{"formula": "NbMo3SSe7", "sg": "P3m1, trigonal", "xc": "PBE+D3(BJ)", "unit cell volume (12 atoms) [Å³]": 235.8}
{"formula": "monoclinic AlGaO3", "xc": "MACE-MPA-0 (machine-learned potential)", "unit cell volume [Å³]": 207.9, "number of formula units Z": 4}
{"formula": "HfMnRuPt", "sg": "F-43m, cubic", "xc": "r²SCAN", "unit cell volume (16 atoms) [Å³]": 255.7, "volume per atom [Å³]": 15.98}
{"formula": "Sc2TaN3O", "sg": "Immm, orthorhombic", "xc": "BEEF-vdW", "unit cell volume [Å³]": 181.2, "number of atoms in the cell": 14, "volume per atom [Å³]": 12.94}
{"formula": "Hf6CoIn2", "sg": "P-62m, hexagonal", "xc": "PET-OMat-S (machine-learned potential)", "unit cell volume [Å³]": 188.2, "number of atoms in the cell": 9}
{"formula": "Ag3SbTe3", "sg": "R3c, rhombohedral", "xc": "r²SCAN+rVV10", "unit cell volume (hexagonal axes) [Å³]": 1196, "number of atoms in the cell": 42}
{"formula": "Ba2MgSb2", "sg": "P-3m1, trigonal", "xc": "PET-MAD-S 1.6 (machine-learned potential)", "unit cell volume [Å³]": 195.5, "number of formula units Z": 1}
{"formula": "Sc2IrAg", "sg": "Fm-3m, cubic", "xc": "LDA", "unit cell volume [Å³]": 271.7, "number of formula units Z": 4}